Calculated properties

Q: What does r2SCAN+rVV10 give for K2SiSe3 (C2/m)?
A: The principal component of the electric field gradient at the silicon site is -3.05 ×10²¹ V/m² and the η of the EFG at Si is 0.65.

Task: estimate the r2SCAN+rVV10 result for LiBC2O4F2·2H2O (P2_1/c, #14).
Answer: principal component of the electric field gradient at the lithium site -0.114 ×10²¹ V/m², η of the EFG at Li 0.10, absolute value of eQV_zz/h at the lithium nucleus 0.111 MHz, highest-frequency Li NQR line 0.055 MHz, principal component of the electric field gradient at the boron site 0.47 ×10²¹ V/m² and η of the EFG at B 0.04

Task: estimate the r²SCAN result for MgAg14Sb (Amm2, #38).
Answer: principal component of the electric field gradient at the magnesium site -0.49 ×10²¹ V/m², η of the EFG at Mg 0.33, absolute value of eQV_zz/h at the magnesium nucleus 2.34 MHz, highest-frequency Mg NQR line 0.687 MHz, principal component of the electric field gradient at the antimony site -10.5 ×10²¹ V/m² and η of the EFG at Sb 0.32

Q: What does r²SCAN give for LiCmTiO4 (P4/nmm)?
A: The principal component of the electric field gradient at the lithium site is 0.193 ×10²¹ V/m², the η of the EFG at Li is 0.00, the absolute value of eQV_zz/h at the lithium nucleus is 0.187 MHz, the highest-frequency Li NQR line is 0.094 MHz, the principal component of the electric field gradient at the titanium site is 2.96 ×10²¹ V/m² and the η of the EFG at Ti is 0.00.

Task: estimate the r2SCAN+rVV10 result for CuAuSn2Se4 (Fmm2, #42).
Answer: principal component of the electric field gradient at the copper site -1.11 ×10²¹ V/m², absolute value of eQV_zz/h at the copper nucleus 5.92 MHz, highest-frequency Cu NQR line 3.14 MHz, principal component of the electric field gradient at the tin site -4.54 ×10²¹ V/m² and η of the EFG at Sn 0.23

Task: estimate the r²SCAN result for Zr8Co2Ni (C2/m).
Answer: principal component of the electric field gradient at the cobalt site 5.40 ×10²¹ V/m², η of the EFG at Co 0.58, absolute value of eQV_zz/h at the cobalt nucleus 54.8 MHz, highest-frequency Co NQR line 11.3 MHz, principal component of the electric field gradient at the nickel site -2.45 ×10²¹ V/m² and η of the EFG at Ni 0.64

Task: estimate the r2SCAN+U result for KV(SO4)2 (R-3, #148).
Answer: principal component of the electric field gradient at the potassium site 2.19 ×10²¹ V/m², η of the EFG at K 0.00, absolute value of eQV_zz/h at the potassium nucleus 3.20 MHz, highest-frequency K NQR line 1.60 MHz, principal component of the electric field gradient at the vanadium site 7.45 ×10²¹ V/m² and η of the EFG at V 0.00

Q: What does r²SCAN give for ThBrF3 (Pnma, #62)?
A: The principal component of the electric field gradient at the thorium site is 16.1 ×10²¹ V/m², the η of the EFG at Th is 0.99, the absolute value of eQV_zz/h at the thorium nucleus is 1213 MHz, the highest-frequency Th NQR line is 321 MHz, the principal component of the electric field gradient at the bromine site is -14.3 ×10²¹ V/m² and the η of the EFG at Br is 0.24.

Q: What does r²SCAN give for RbGd2CuSeS3 (Cmcm, #63)?
A: The principal component of the electric field gradient at the rubidium site is -1.81 ×10²¹ V/m², the η of the EFG at Rb is 0.33, the absolute value of eQV_zz/h at the rubidium nucleus is 5.85 MHz, the highest-frequency Rb NQR line is 2.98 MHz, the principal component of the electric field gradient at the gadolinium site is 3.15 ×10²¹ V/m² and the η of the EFG at Gd is 0.23.

Task: estimate the r²SCAN result for NiRh4Zn (C2/m, #12).
Answer: principal component of the electric field gradient at the nickel site -0.95 ×10²¹ V/m², η of the EFG at Ni 0.42, absolute value of eQV_zz/h at the nickel nucleus 3.73 MHz, highest-frequency Ni NQR line 1.92 MHz, principal component of the electric field gradient at the zinc site -1.42 ×10²¹ V/m² and η of the EFG at Zn 0.89

Q: What does r²SCAN give for La6CoRhIn2 (P-1)?
A: The principal component of the electric field gradient at the indium site is -2.49 ×10²¹ V/m², the η of the EFG at In is 0.40, the absolute value of eQV_zz/h at the indium nucleus is 46.6 MHz and the highest-frequency In NQR line is 7.66 MHz.

Q: What does r²SCAN give for NiIr (P4/mmm)?
A: The principal component of the electric field gradient at the nickel site is 0.68 ×10²¹ V/m², the η of the EFG at Ni is 0.00, the absolute value of eQV_zz/h at the nickel nucleus is 2.67 MHz and the highest-frequency Ni NQR line is 1.34 MHz.

Task: estimate the r2SCAN+rVV10 result for UTeSe (Pnma, #62).
Answer: principal component of the electric field gradient at the tellurium site -7.66 ×10²¹ V/m², η of the EFG at Te 0.46, principal component of the electric field gradient at the selenium site -2.17 ×10²¹ V/m² and η of the EFG at Se 0.93

Q: What does r²SCAN give for Sc2Co17C2 (C2/m, #12)?
A: The principal component of the electric field gradient at the scandium site is 3.64 ×10²¹ V/m², the η of the EFG at Sc is 1, the absolute value of eQV_zz/h at the scandium nucleus is 19.3 MHz, the highest-frequency Sc NQR line is 3.70 MHz, the principal component of the electric field gradient at the carbon site is -0.27 ×10²¹ V/m² and the η of the EFG at C is 0.71.

Task: estimate the r2SCAN+rVV10 result for SrLaAsTe (R3m, #160).
Answer: principal component of the electric field gradient at the tellurium site 0.84 ×10²¹ V/m² and η of the EFG at Te 0.00

Q: What does r²SCAN give for Sc6PTe3S2 (C2/m, #12)?
A: The principal component of the electric field gradient at the phosphorus site is -0.17 ×10²¹ V/m², the η of the EFG at P is 0.07, the principal component of the electric field gradient at the sulfur site is -1.05 ×10²¹ V/m², the η of the EFG at S is 0.04, the absolute value of eQV_zz/h at the sulfur nucleus is 1.77 MHz and the highest-frequency S NQR line is 0.885 MHz.

Task: estimate the r2SCAN+rVV10 result for RbLiPbI4 (P2_1/m, #11).
Answer: principal component of the electric field gradient at the rubidium site -2.40 ×10²¹ V/m², η of the EFG at Rb 0.31, absolute value of eQV_zz/h at the rubidium nucleus 7.76 MHz, highest-frequency Rb NQR line 3.94 MHz, principal component of the electric field gradient at the lithium site -0.014 ×10²¹ V/m² and η of the EFG at Li 0.78

Q: What does r²SCAN give for HfTi2NbC4 (P2/m, #10)?
A: The principal component of the electric field gradient at the hafnium site is 2.25 ×10²¹ V/m², the η of the EFG at Hf is 0.40, the absolute value of eQV_zz/h at the hafnium nucleus is 184 MHz, the highest-frequency Hf NQR line is 38.7 MHz, the principal component of the electric field gradient at the niobium site is -1.76 ×10²¹ V/m² and the η of the EFG at Nb is 0.46.

Task: estimate the r²SCAN result for LaIn2Sn (P4/mmm, #123).
Answer: principal component of the electric field gradient at the lanthanum site 1.88 ×10²¹ V/m², η of the EFG at La 0.00, absolute value of eQV_zz/h at the lanthanum nucleus 9.37 MHz, highest-frequency La NQR line 2.01 MHz, principal component of the electric field gradient at the indium site 9.53 ×10²¹ V/m² and η of the EFG at In 0.44

Q: What does r²SCAN give for SrMnPF (P4/nmm, #129)?
A: The principal component of the electric field gradient at the strontium site is 0.29 ×10²¹ V/m², the η of the EFG at Sr is 0.00, the absolute value of eQV_zz/h at the strontium nucleus is 2.14 MHz, the highest-frequency Sr NQR line is 0.357 MHz, the principal component of the electric field gradient at the manganese site is 2.73 ×10²¹ V/m² and the η of the EFG at Mn is 0.00.

Task: estimate the r²SCAN result for Ca4Ag3Ga (Pmm2).
Answer: principal component of the electric field gradient at the gallium site 6.50 ×10²¹ V/m², η of the EFG at Ga 0.41, absolute value of eQV_zz/h at the gallium nucleus 26.9 MHz and highest-frequency Ga NQR line 13.8 MHz

Task: estimate the r2SCAN+rVV10 result for KTlAgCl4 (Cmcm).
Answer: principal component of the electric field gradient at the potassium site -0.82 ×10²¹ V/m², η of the EFG at K 0.10, absolute value of eQV_zz/h at the potassium nucleus 1.20 MHz, highest-frequency K NQR line 0.602 MHz, principal component of the electric field gradient at the thallium site -8.48 ×10²¹ V/m² and η of the EFG at Tl 0.10

Q: What does r2SCAN+rVV10 give for RbNaReBr6 (P-31c, #163)?
A: The principal component of the electric field gradient at the bromine site is 34.0 ×10²¹ V/m², the η of the EFG at Br is 0.10, the absolute value of eQV_zz/h at the bromine nucleus is 254 MHz and the highest-frequency Br NQR line is 127 MHz.

Q: What does r2SCAN+rVV10 give for Rb2CuScCl6 (Fm-3m)?
A: The principal component of the electric field gradient at the rubidium site is 0.00 ×10²¹ V/m², the principal component of the electric field gradient at the copper site is 0.00 ×10²¹ V/m², the principal component of the electric field gradient at the scandium site is 0.00 ×10²¹ V/m², the principal component of the electric field gradient at the chlorine site is 8.01 ×10²¹ V/m², the η of the EFG at Cl is 0.00 and the absolute value of eQV_zz/h at the chlorine nucleus is 15.8 MHz.